DFT results

Crystal & Symmetry & System & Theory & Remark & Result & measured \\
\hline
TiAu$_2$Al & Fm-3m & - & WC & - & electronic DOS in a window of about ±0.2 eV centered on the Fermi energy 0.581 states/eV per atom & - \\
Cd3PI3 & Cmc21 & - & PBE & - & volume 38.1 Å^3/atom & - \\
LiTaS$_3$ & Cmcm & - & r²SCAN & - & volumetric mass density 5.48 g/cm³; E$_{coh}$ per atom 4.88 eV atom⁻¹ & - \\
Li$_3$CoCr$_3$O$_8$ & R-3m & - & r²SCAN+U & - & volumetric mass density 4.39 g/cm³; energy relative to the most stable decomposition products 52 meV per atom & - \\
HfNbCSi & P4/mmm & - & PET-OMat-S (machine-learned potential) & - & lowest Γ-point phonon frequency excluding acoustic modes (imaginary reported as negative) -77.67 cm^-1 & - \\
In$_6$Se$_5$S & - & two-dimensional (2D) nanosheet, uniaxially strained by -2% along a shortest lattice vector & r²SCAN & doubtful & harmonic mean of the directional hole effective masses 4.962 m₀ & - \\
PtBiSb & R3 & Pb atom occupying a Sb lattice site ($\mathrm{Pb_{Sb}}$) (site 2 of 2), on 1 of 8 sublattice sites & rev-vdW-DF2 & - & electronic DOS in a window of about ±0.4 eV centered on the Fermi energy 0.318 states/eV per atom & - \\
ZrRhSb & F-43m & (100) surface & r²SCAN+rVV10 & - & E$_{surf}$ 2.02 J m⁻² & - \\
PbICl & R-3m & - & r²SCAN+rVV10 & without LO-TO splitting & highest Γ-point phonon frequency 175 cm^-1 & - \\
TlCdBO$_3$ & P2$_1$3 & - & a calculation of effective masses (r²SCAN on HSE06's structure, without spin-orbit coupling) & - & energy separation between the VBM and the opposite-spin valence band edge 0.00 eV & - \\
GaAlBAs$_3$ & P3m1 & neutral vacancy on the Ga sublattice ($\mathrm{V_{Ga}}$), 24-atom host supercell, chemical potentials taken from the elemental phases & SCAN & doubtful: it includes the strain energy of another functional's geometry & formation energy E$_f$ 2.96 eV & - \\
RbF$_3$ & C2/m & - & PBE0 & - & calculated min. direct gap 5.27 eV; volumetric mass density 2.71 g/cm³; energy relative to the most stable decomposition products 11 meV per atom & - \\
BaFeN$_2$ & I-42d & - & r²SCAN & - & ε$_{misfit}$ on Fe(001) (best match with symmetry retained) 1.7 %; minimum coincidence cell area A$_{min}$ on Fe(001) (misfit ≤ 2%) 33 Å²; misfit strain ε on Fe(001) (optimal simple match with symmetry preserved) 1.7 %; strain ε at the optimal simple lattice match with Fe(001) 1.7 % & - \\
Sr$_4$In$_2$N & I4$_1$/amd & - & r²SCAN+rVV10 & - & largest principal plasma frequency 2.40 eV; ħω_p,max − ħω_p,min 1.29 eV & - \\
Cd$_2$AuAlTe$_4$ & I-42m & - & DD-r²SCANH with spin-orbit coupling & - & offset of the lowest direct gap above the band gap computed with DD-r²SCANH 0.00 eV & - \\
InAl$_2$P$_2$As & I-4m2 & - & PBE & - & volume 23.5 Å^3/atom & - \\
zincblende BeSe & F-43m & biaxial ε$_∥$ = -2.25%, (001) plane & GW (G₀W₀@PBE) & - & calculated band-gap energy 3.56 eV & unstrained BeSe (F-43m): band gap 4.0 eV \\
Li$_2$ZrTeO$_6$ & R3 & - & r²SCAN & - & volumetric mass density 5.09 g/cm³; energy relative to the most stable decomposition products -2 meV per atom; E$_{coh}$ per atom 5.12 eV atom⁻¹ & - \\
double perovskite Ba$_2$SmIrO$_6$ & - & - & PBE & 4f moments left out & magnetic moment per atom 0.20 μB/atom & - \\
Zr$_6$TcSn$_2$ & P-62m & - & r²SCAN & - & volume 21.9 Å^3/atom & - \\
KMg4As3 & R-3m & gap: HSE06, wavelength: 589, thickness: 500 & an independent-particle absorption spectrum (PBE, shifted to HSE06's gap) & - & calculated absorption onset offset E$_{onset}$ − E$_g$ 0.09 eV; spread of the absorption onset energy E$_{onset}$ between polarisations 0.41 eV; absorption coefficient at 589 nm 2.20 per μm; photovoltaic efficiency limit for an absorber thickness of 500 nm 27.1 % & - \\
chalcopyrite CuInSe2 & I-42d & - & PBEsol & - & K$_0$ 63 GPa & bulk modulus 62 GPa (chalcopyrite) \\
α-alane (AlH$_3$) & - & biaxial ε$_∥$ = -1%, (10-10) plane & PBEsol & - & G$_H$ 50.48 GPa; Young's modulus E in the Hill approximation 109.2 GPa; strain energy per atom 1.136 meV per atom; mean in-plane stress σ$_∥$ (positive = tensile) -1.284 GPa; Hill-averaged Poisson ratio 0.081 & - \\
Mg$_4$Pt$_5$ZnGe$_5$ & I-4 & - & r²SCAN & - & calculated band-gap energy 0.00 eV & - \\
zincblende CdS & - & - & PET-OMAD-S (machine-learned potential) & - & average κ$_L$ at 300 K 17.19 W/(m K); isotopically pure lattice thermal conductivity κ$_{pure}$ at 300 K, averaged over x, y and z 18.14 W/(m K) & CdS (P63mc): thermal conductivity 20 W/(m K) (300 K, approximate) \\
Cu$_2$BeSiSe$_4$ & I-4 & - & r²SCAN & - & CBM effective mass 0.30 m₀ & - \\
SnSi3C4 & P3m1 & +0.75% biaxial strain in the (0001) plane & HSE06@PBE & - & calculated E$_g$ (direct) 3.623 eV & - \\
Zr$_2$Mn$_3$P & P6$_3$/mmc & double counting: fixed, kelvin: 600 & PBEsol+DMFT at 600 K with a fixed double counting & - & smaller of the magnetic-ion shares of the valence and conduction band edge states in DMFT, taken as 0 when no gap exists or a wide band sets it 0.0 % & - \\
Sc$_2$GaN$_3$ & P-3m1 & - & HSE06 & - & calculated band-gap energy 1.88 eV & - \\
Lu$_2$HfO$_5$ & Cm & - & r²SCAN & - & calculated band-gap energy 3.60 eV & - \\
CsBaAsS$_4$ & P2$_1$/m & - & PBE & - & volumetric mass density 3.35 g/cm³; energy relative to the most stable decomposition products -55 meV per atom; E$_{coh}$ per atom 3.62 eV atom⁻¹ & - \\
Y3NiAl5 & P-62m & - & r²SCAN & - & magnetic moment per atom 0.00 μB/atom & - \\